copper(II) oxide (No. 139) / PBE / bulk modulus 78 GPa
Cu$_{2}$Ca$_{2}$K$_{3}$ (No. 187) / r2SCAN / resistivity at 300 K of a square wire 8 nm wide in r2SCAN 23.4 μΩ cm
gallium(II) sulfide (No. 12) / r2SCAN+D4 / magnetic moment 0.00 μB/atom
PbLi$_{3}$ (No. 225) / PBE / density 5.04 g/cm³ / energy above competing phases -2 meV/atom / cohesive energy 2.27 eV/atom / states at Fermi level 0.33 per eV per atom [measured: density = 5.06 g/cm³ (β-Li3Bi type, X-ray density, X-ray diffraction)]